| Compound | Space group | Method | Remark | Result |
|---|---|---|---|---|
| Ga4N3As | P3m1 | PET-MAD-S 1.6 (machine-learned potential) | - | minimum optical phonon frequency ω_min at the Γ point (imaginary modes negative) 66.51 cm-1 |
| SrPdTeO6 | P312 | DFT-r2SCAN | signs depend on the cell's orientation | piezoelectric coefficient d14 -2.4 pC/N; piezoelectric coefficient d22 -2.9 pC/N |